Calculated properties

| Formula | Space group | System | Theory | Remark | Formation energy [eV] |
|---|---|---|---|---|---|
| CuYBaS3 | Cmcm, No. 63 | V_S[0] defect, Wyckoff position 4c at (0, 0.93, 0.25), S-rich limit | r2SCAN meta-GGA | - | 4.20 |
| Ga3Pt4Sr2Sb | P-4m2, No. 115 | Sb_Ga[0] defect (4-fold site), 30-atom simulation cell, with respect to the elemental phases | MACE-MPA-0 (machine-learned potential) | - | 0.43 |
| Mn2LaGe2 | I4/mmm, No. 139 | V_La[0] defect, La-rich chemical potentials | r2SCAN meta-GGA | - | 4.09 |
| Ge3Si11 | Cm, No. 8 | V_Si[0] defect (site 2 of 11), 28-atom supercell, Si-rich conditions | PET-MAD-S 1.6 (machine-learned potential) | - | 3.94 |
| Sr2Pt4Ga3Sn | P-4m2 | neutral Pt vacancy (site 1 of 3), 30-atom cell, from the pure elements | r2SCAN meta-GGA | - | 1.28 |
| Co3CuAl2 | P4mm | neutral Al vacancy (next to 4 Al, 6 Co and 4 Cu), 24-atom cell, from the pure elements | AM05 | doubtful: it includes the strain energy of another functional's geometry | 2.56 |
| CuAu4 | I4/mmm, No. 139 | V_Au[0] defect (next to 12 Au), 25-atom supercell, Au-rich conditions | HSE06 hybrid DFT | doubtful: it includes the strain energy of another functional's geometry | 0.53 |
| Fr2GeP2 | Ibam | neutral P vacancy, 30-atom cell, from the pure elements | GGA-PBEsol | - | 1.56 |
| chalcopyrite zinc germanium phosphide | - | V_Zn[0] defect, Zn-rich chemical potentials | r2SCAN meta-GGA | - | 3.19 |
| AgCsSiAs2 | C2/m, No. 12 | V_Ag[0] defect, 30-atom simulation cell, with respect to the elemental phases | MS0 | doubtful: it includes the strain energy of another functional's geometry | 0.90 |
| Ba3Ti2O6 | I4/mmm | neutral Ti vacancy, 44-atom cell, from the pure elements | GGA-PBEsol | - | 2.09 |
| CrZrB | P4/nmm, No. 129 | V_Cr[0] defect, 24-atom simulation cell, with respect to the elemental phases | LAK | doubtful: it includes the strain energy of another functional's geometry | 2.43 |
| Al6CuNi3Ru2 | P4mm, No. 99 | V_Ru[0] defect (site 1 of 2), 48-atom simulation cell, with respect to the elemental phases | GGA-PBEsol | doubtful | 1.40 |
| ZnY6Se5 | C2/m, No. 12 | Zn_i[0] defect, 36-atom simulation cell, with respect to the elemental phases | HSE06 hybrid DFT | doubtful: it includes the strain energy of another functional's geometry | 3.04 |
| Y4Ge7 | P21, No. 4 | V_Ge[0] defect (site 3 of 4), 44-atom supercell, Y-rich conditions | optB88-vdW | doubtful: it includes the strain energy of another functional's geometry | -1.30 |
| Nb15Ru | Pm-3m | neutral Nb vacancy (site 2 of 4), 32-atom cell, Nb-rich | HSE06 hybrid DFT | doubtful: it includes the strain energy of another functional's geometry | 2.26 |